CaZn4Se5 (I-4m2) by r²SCAN -> softest optical mode frequency at q = 0 (negative if unstable) 25.19 cm^-1
CdHg2Zn2Se5 (I-4m2) by LDA -> softest optical mode frequency at q = 0 (negative if unstable) 23.66 cm^-1
hexagonal AlCu (#191), +2.4% uniaxial strain along [1-100], other dimensions held by HSEsol -> softest optical mode frequency at q = 0 (negative if unstable) 80.34 cm^-1
monoclinic SnPtS₂TeSe (#12), -2.4% uniaxial strain along [010] by rVV10 -> softest optical mode frequency at q = 0 (negative if unstable) 60.32 cm^-1
Ca2In2S5 (P-3m1), -0.8% biaxial strain in the (0001) plane by PET-MAD-S 1.6+D3(BJ) (machine-learned potential) -> softest optical mode frequency at q = 0 (negative if unstable) 26.84 cm^-1
rhombohedral Li₂TlPBr₆ (#148) by PBEsol -> softest optical mode frequency at q = 0 (negative if unstable) 33.30 cm^-1, mean electronic dielectric constant ε∞ 4.880, direction-averaged n(0) 2.209
orthorhombic Na₂CdHfSe₂Te₂ (#42) by MACE-MPA-0 (machine-learned potential) -> softest optical mode frequency at q = 0 (negative if unstable) 35.07 cm^-1
tetragonal MgAu₂Se₄ (#88) by r²SCAN -> softest optical mode frequency at q = 0 (negative if unstable) -27.94 cm^-1
BTe (P-3m1) by r2SCAN+D3(BJ) -> softest optical mode frequency at q = 0 (negative if unstable) 95.29 cm^-1
tetragonal ScHfZnGa (#99) by PET-OMat-S (machine-learned potential) -> softest optical mode frequency at q = 0 (negative if unstable) 115.3 cm^-1
In4NPAs2 (P3m1), -1.5% biaxial strain in the (10-10) plane by r²SCAN -> softest optical mode frequency at q = 0 (negative if unstable) 33.06 cm^-1
tetragonal ZrIrRhIn (#119) by PBEsol -> softest optical mode frequency at q = 0 (negative if unstable) 137.7 cm^-1, phonon-limited basal-plane resistivity at 300 K 51.80 uOhm cm, 300 K lattice-scattering resistivity along c 3.891 uOhm cm, electron-phonon interaction constant lambda 0.179, electronic mean free path at T = 300 K 16.91 nm
trigonal VInSbF₆ (#143) by r²SCAN -> softest optical mode frequency at q = 0 (negative if unstable) 75.86 cm^-1
monoclinic Sn₂Se₅ (#12) by HSE06 -> softest optical mode frequency at q = 0 (negative if unstable) -133.7 cm^-1
rhombohedral Ga₅PN₃Sb (#160) by PBEsol -> softest optical mode frequency at q = 0 (negative if unstable) 29.20 cm^-1
SrHfO3 (Cmcm), -1% biaxial strain in the (001) plane by PBEsol -> softest optical mode frequency at q = 0 (negative if unstable) -79.38 cm^-1, mean electronic dielectric constant ε∞ 4.485, direction-averaged n(0) 2.118
orthorhombic ordered Cd₀.₂Hg₀.₈Se₀.₈Te₀.₂ (#44) by r²SCAN -> softest optical mode frequency at q = 0 (negative if unstable) 14.47 cm^-1
tetragonal VMnZn (#107) by PBEsol -> softest optical mode frequency at q = 0 (negative if unstable) 164.5 cm^-1
rhombohedral NaScO₂ (#166), at 12 GPa by HISS -> softest optical mode frequency at q = 0 (negative if unstable) -499.2 cm^-1
Sn5S2Te3 (C2/m), on the lattice of Ge5S2Te3 by PBEsol -> softest optical mode frequency at q = 0 (negative if unstable) 55.11 cm^-1
tetragonal Cu₈PdPt (#83) by MACE-MPA-0 (machine-learned potential) -> softest optical mode frequency at q = 0 (negative if unstable) 94.91 cm^-1
Ta4Nb3V (P4/mmm) by PET-OMat-S (machine-learned potential) -> softest optical mode frequency at q = 0 (negative if unstable) 29.25 cm^-1
AlB2-type ScB2 (P6/mmm) by PBEsol -> softest optical mode frequency at q = 0 (negative if unstable) 427.4 cm^-1
orthorhombic MoNi₅ (#65), at 8 GPa by r²SCAN -> softest optical mode frequency at q = 0 (negative if unstable) 177.8 cm^-1